Simulation summary

We ran r²SCAN+rVV10 on chromium sulfide chloride in P2/c and found that its unit cell volume is 347.6 Å³ and its number of formula units Z is 6.